Simulation summary

- 2H-tungsten diselenide (P6₃/mmc): r2SCAN+rVV10 E_coh 5.21 eV atom⁻¹; vs experiment: cohesive energy 5.13 eV per atom (heats of formation)